DFT results

Within r²SCAN, Ca3Th2ZrP6 in C2/m is found to have an average Bader volume of Ca of 13.9 Å³, an average Bader volume of Th of 21.7 Å³, an average Bader volume of Zr of 14.4 Å³ and an average Bader volume of P of 32.0 Å³. monoclinic Br6 Ce1 K1 Rb2 in P21/c was studied in r2SCAN+U, where its average Bader volume of Rb equals 30.8 Å³, its average Bader volume of K equals 22.0 Å³, its average Bader volume of Ce equals 21.0 Å³ and its average Bader volume of Br equals 46.6 Å³. Within r²SCAN, CaPt4Ga2Al in R-3m is found to have an average Bader volume of Ca of 13.4 Å³, an average Bader volume of Pt of 23.2 Å³, an average Bader volume of Ga of 13.4 Å³ and an average Bader volume of Al of 4.4 Å³. Within r²SCAN, TiVRhGa in F-43m is found to have an average Bader volume of Ti of 10.1 Å³, an average Bader volume of V of 12.1 Å³, an average Bader volume of Rh of 20.7 Å³ and an average Bader volume of Ga of 14.7 Å³. Within r²SCAN, cubic Co1 Cr1 Mn1 Si1 in F-43m is found to have an average Bader volume of Cr of 9.6 Å³, an average Bader volume of Mn of 11.2 Å³, an average Bader volume of Co of 11.3 Å³ and an average Bader volume of Si of 12.6 Å³. Bi2MgTiO6 in P1 was studied in r²SCAN, where its average Bader volume of Bi equals 19.6 Å³, its average Bader volume of Mg equals 4.8 Å³, its average Bader volume of Ti equals 7.4 Å³ and its average Bader volume of O equals 14.2 Å³. Within r²SCAN, monoclinic Ba1 Ca1 O3 Pt1 in C2/m is found to have an average Bader volume of Ba of 22.6 Å³, an average Bader volume of Ca of 12.0 Å³, an average Bader volume of Pt of 17.9 Å³ and an average Bader volume of O of 13.4 Å³. orthorhombic Ag3 Cu1 La2 in Fmmm was studied in r²SCAN, where its average Bader volume of La equals 23.5 Å³, its average Bader volume of Cu equals 20.5 Å³ and its average Bader volume of Ag equals 25.2 Å³. Within r2SCAN+rVV10, rhombohedral Ba3 In1 S6 Y1 in R-3c is found to have an average Bader volume of Ba of 26.3 Å³, an average Bader volume of Y of 15.3 Å³, an average Bader volume of In of 14.5 Å³ and an average Bader volume of S of 30.4 Å³. Within r2SCAN+rVV10, hexagonal Bi1 La1 Pt1 in P63mc is found to have an average Bader volume of La of 22.3 Å³, an average Bader volume of Pt of 27.6 Å³ and an average Bader volume of Bi of 28.3 Å³. CsTlZnI4 in P21/m was studied in r2SCAN+rVV10, where its average Bader volume of Cs equals 41.3 Å³, its average Bader volume of Tl equals 32.9 Å³, its average Bader volume of Zn equals 14.7 Å³ and its average Bader volume of I equals 50.0 Å³. Within r²SCAN, NiIr2Cu in P4mm is found to have an average Bader volume of Ni of 10.6 Å³, an average Bader volume of Ir of 14.8 Å³ and an average Bader volume of Cu of 10.7 Å³.